r²SCAN predicts that Al2Ca6Zn in Immm, No. 71 has a magnetic moment of 0.0 μB per atom.

DD-RSH-CAM gives hydrogen in an interstitial position (H_i) in Al2Ge2O7 in C2/c, No. 15 a transition level above valence band (+1/-1) of 6.26 eV and a transition level below conduction band (+1/-1) of 1.68 eV.

vdW-DF2 predicts that K2Se2Zn in Ibam, No. 72 has a lowest optical phonon at the zone centre (negative if imaginary) of 66.38 cm⁻¹.

SCAN predicts that Zr2Ni3Si4 in P-3m1 (remark: doubtful: the average over energy may be far from the value at the Fermi level itself, and can even change the other way) has a density of states within about 0.2 eV of the Fermi level of 0.382 states/eV per atom.

r²SCAN+rVV10 with HSE06 band edges predicts that the Td-MoTe2–1L-MoSSe (Se side down) interface (remark: this method failed a lab check: a barrier's change between two contacts, against spectra) has an electron barrier of 1.06 eV and a hole barrier of 0.883 eV.

r²SCAN predicts that La5Rh3 in P-1, No. 2 has a plasma frequency of 1.90 eV, a rms Fermi velocity of 2.36 ×10⁵ m/s, a resistivity times mean free path of 34.6 ×10⁻¹⁶ Ω m², a lowest plasma frequency of 1.71 eV, a highest plasma frequency of 2.01 eV and a resistivity times mean free path along best axis of 30.6 ×10⁻¹⁶ Ω m².

r²SCAN+U gives BaV13O18 in P1 a theoretical band gap of 0.6 eV.

r²SCAN predicts that amorphous W–Y (64 at.% W and 36 at.% Y) (remark: a learned potential made the glass; the alloy has partly unmixed) has a harmonic heat capacity (500 K) of 0.165 J/(g K) and a harmonic heat capacity (600 K) of 0.165 J/(g K).

Boltzmann equation in r²SCAN+rVV10 gives Si2BP in I-42d a share of the lattice thermal conductivity that is tunnelling between modes at 300 K by the Boltzmann equation in r2SCAN of 0.00 %, a ratio of the best direction's lattice thermal conductivity to the worst's at 300 K by the Boltzmann equation in r2SCAN of 1.01, a lattice thermal conductivity in its worst direction at 300 K by the Boltzmann equation in r2SCAN of 163.01 W/(m K), a mean width of the phonons, as a share of their frequency, at 300 K by the Boltzmann equation in r2SCAN of 0.20 % and a mean lattice thermal conductivity at 300 K by the Boltzmann equation in r2SCAN of 163.76 W/(m K).

r²SCAN+rVV10 gives AlAs3S5Cl4 in P21/m a band centre from the valence band top (filled shells, Cl 3p) of -2.44 eV.

r²SCAN gives Fe in Im-3m, No. 229 (nonmagnetic calculation) a formation energy of 1.1 eV per atom.

r²SCAN+U shifted to the HSE06 gap predicts that La3MoO7 in Cmcm, No. 63 has a refractive index at long wavelengths of 2.22, an electronic permittivity of 4.95, a refractive index at 589 nm of 2.25, a birefringence at long wavelengths of 0.062, a birefringence at 589 nm of 0.107 and an onset of direct absorption at 1 per μm of 1.86 eV.